First-principles data

Task: estimate the r2SCAN+U result for Cu3GeBr2F6 (C2/m).
Answer: convex hull distance ΔE_hull 85 meV atom⁻¹, density of states at the Fermi energy 0.19 per eV per atom, unrenormalised electronic heat capacity coefficient 5.3 mJ/(mol K²) and ρ 4.91 g/cm3

Task: estimate the DFT-r2SCAN result for HfNbV (Imma).
Answer: convex hull distance ΔE_hull 66 meV atom⁻¹, cohesive energy (E_coh) 5.79 eV atom⁻¹, density of states at the Fermi energy 1.23 per eV per atom, unrenormalised electronic heat capacity coefficient 8.70 mJ/(mol K²), ρ 9.76 g/cm3 and SOC-corrected formation energy 0.031 eV atom⁻¹